When holes in monoclinic Zn<sub>2</sub>Ge<sub>2</sub>AsP<sub>3</sub> in C2 is calculated with HSE06 + spin-orbit coupling, the maximum power factor divided by relaxation time at 300 K with a Seebeck coefficient magnitude of at least 100 μV/K is 9.9 ×10¹⁰ W/(m K² s).